The (0001) surface of FeNb4S8 (#194) was studied in r²SCAN, where its CO2 adsorption energy ΔE_ads in the molecular state from r2SCAN equals -0.53 eV.